Simulation summary

orthorhombic Fe2GaAl (Pmmm) by r2SCAN → minimum Fe–Fe interatomic distance 2.60 Å, shortest Fe–Ga distance 2.60 Å, minimum Al–Al interatomic distance 2.61 Å, shortest Fe–Al distance 2.61 Å, shortest Ga–Al distance 2.61 Å, minimum Ga–Ga interatomic distance 2.61 Å
tetragonal Li2AcInO4 (I-42m) by r2SCAN → electron effective mass in the ab plane 0.48 m_0, electron effective mass along the c axis 0.33 m_0
monoclinic ZrV3O9 (Cc) by Meep, on r2SCAN+U with the gap of HSE06 → WGP ER (λ = 248 nm) 19.4 dB, wire-grid transmittance T at λ = 248 nm 53 %
PbS2 (Pnma) by r2SCAN → E_f -0.34 eV per atom